First-principles data

Q: What does r²SCAN give for tetragonal Ga₈La₂Pt (P4/mmm)?
A: The Re εr at 633 nm wavelength is -5.2 and the Im(ε) at 633 nm is 28.

Task: estimate the r²SCAN result for tetragonal InMg₂Rh₄Ti (P4/mmm).
Answer: Re εr at 633 nm wavelength 5.2 and Im(ε) at 633 nm 22

Task: estimate the r²SCAN result for TaFe5 (Cmmm).
Answer: Re εr at 633 nm wavelength 0.33 and Im(ε) at 633 nm 27

Task: estimate the r²SCAN result for tetragonal Fe₂RhV (P4/mmm).
Answer: Re εr at 633 nm wavelength 8.3 and Im(ε) at 633 nm 46

Q: What does r²SCAN give for CaYPd6 (P4/mmm)?
A: The Re εr at 633 nm wavelength is 6.0 and the Im(ε) at 633 nm is 14.

Task: estimate the r2SCAN+rVV10 result for cubic AgAuCl₆Cs₂ (Fm3̄m).
Answer: Re εr at 633 nm wavelength -0.24 and Im(ε) at 633 nm 1.6

Task: estimate the r²SCAN result for orthorhombic PdTa₄W₃ (Pmmm).
Answer: Re εr at 633 nm wavelength -5.4 and Im(ε) at 633 nm 30

Task: estimate the r2SCAN+rVV10 result for orthorhombic As₃Ba₂Hf (Cmcm).
Answer: Re εr at 633 nm wavelength 9.1 and Im(ε) at 633 nm 6.3